Simulation summary

YCaAsSe (R3m, No. 160) | r2SCAN and r2SCAN+rVV10 (remark: signs depend on the cell's orientation) | Pockels coefficient (r22) -1.28 pm/V | Pockels coefficient (r13) -1.26 pm/V | Pockels coefficient (r33) -0.91 pm/V | Pockels coefficient (r51) -0.26 pm/V
Ba3GeO5 (P-43m, No. 215) | DFT-r2SCAN (remark: signs depend on the cell's orientation) | Pockels coefficient (r41) -5.55 pm/V
SnMgAg2S4 (I-4, No. 82) | DFT-r2SCAN (remark: signs depend on the cell's orientation) | Pockels coefficient (r63) -3.23 pm/V | Pockels coefficient (r41) -3.19 pm/V | Pockels coefficient (r51) 0.24 pm/V | Pockels coefficient (r13) 0.18 pm/V
SiP2Se6 (R3, No. 146) | r2SCAN and r2SCAN+rVV10 (remark: signs depend on the cell's orientation) | Pockels coefficient (r22) 2.86 pm/V | Pockels coefficient (r33) 1.20 pm/V | Pockels coefficient (r41) 0.44 pm/V | Pockels coefficient (r11) 0.15 pm/V | Pockels coefficient (r13) -0.08 pm/V | Pockels coefficient (r51) -0.04 pm/V
strontium monoaluminate (SrAl2O4) (P2_1, No. 4) | DFT-r2SCAN (remark: signs depend on the cell's orientation) | Pockels coefficient (r41) 0.11 pm/V | Pockels coefficient (r63) -0.03 pm/V
Tl3AsO4 (P63) | DFT-r2SCAN (remark: signs depend on the cell's orientation) | Pockels coefficient (r33) 8.50 pm/V | Pockels coefficient (r51) -1.52 pm/V | Pockels coefficient (r41) -0.30 pm/V | Pockels coefficient (r13) -0.23 pm/V
TiCaTeO6 (P312, No. 149) | DFT-r2SCAN (remark: signs depend on the cell's orientation) | Pockels coefficient (r22) -4.03 pm/V | Pockels coefficient (r41) 0.83 pm/V
Ta7LuO19 (P-6c2, No. 188) | DFT-r2SCAN (remark: signs depend on the cell's orientation) | Pockels coefficient (r22) -0.09 pm/V
AgCuAl2Te4 (I-4) | r2SCAN and r2SCAN+rVV10 (remark: signs depend on the cell's orientation) | Pockels coefficient (r41) 3.03 pm/V | Pockels coefficient (r63) 2.78 pm/V | Pockels coefficient (r51) -0.50 pm/V | Pockels coefficient (r13) -0.50 pm/V
diyttrium tricarbonate (Y2(CO3)3) (I2_13, No. 199) | DFT-r2SCAN (remark: signs depend on the cell's orientation) | Pockels coefficient (r41) -0.47 pm/V
Al2ZnTeSe3 (P1, No. 1) | r2SCAN and r2SCAN+rVV10 (remark: signs depend on the cell's orientation) | Pockels coefficient (r13) 0.09 pm/V | Pockels coefficient (r12) 0.08 pm/V | Pockels coefficient (r43) -0.08 pm/V | Pockels coefficient (r21) -0.02 pm/V | Pockels coefficient (r61) 0.01 pm/V | Pockels coefficient (r32) 0.01 pm/V
Sc6Ba5O14 (Cmc2_1, No. 36) | DFT-r2SCAN (remark: signs depend on the cell's orientation) | Pockels coefficient (r42) 2.08 pm/V | Pockels coefficient (r13) -1.40 pm/V | Pockels coefficient (r51) -0.88 pm/V | Pockels coefficient (r23) 0.80 pm/V | Pockels coefficient (r33) -0.40 pm/V